Calculated properties

Na3PtH4 (Cmcm, #63) by DFT (r2SCAN) -> hyperbolic bandwidth 2.20 eV, mean ε2 over 800–2500 nm (interband only, no Drude term) 2.4
SrCaRh2N2 (P-4m2) by DFT (r2SCAN) -> hyperbolic bandwidth 0.33 eV, mean ε2 over 800–2500 nm (interband only, no Drude term) 17
TiNb2Pt (P4_2/mmc, #131) by DFT (r2SCAN) -> hyperbolic bandwidth 0.00 eV, mean ε2 over 800–2500 nm (interband only, no Drude term) 62
Ag3Zn8 (C2/m, #12) by DFT (r2SCAN) -> hyperbolic bandwidth 0.00 eV, mean ε2 over 800–2500 nm (interband only, no Drude term) 47
Y2Ni4AuGe3 (P-4m2, #115) by DFT (r2SCAN) -> hyperbolic bandwidth 0.00 eV, mean ε2 over 800–2500 nm (interband only, no Drude term) 30
LaNiRhIn2 (P4/nmm) by DFT (r2SCAN) -> hyperbolic bandwidth 0.00 eV, mean ε2 over 800–2500 nm (interband only, no Drude term) 39
V2GaN (R-3m, #166) by DFT (r2SCAN) -> hyperbolic bandwidth 0.00 eV, mean ε2 over 800–2500 nm (interband only, no Drude term) 43
BaTi3Bi4 (Fmmm) by r2SCAN+rVV10 -> hyperbolic bandwidth 0.06 eV, mean ε2 over 800–2500 nm (interband only, no Drude term) 23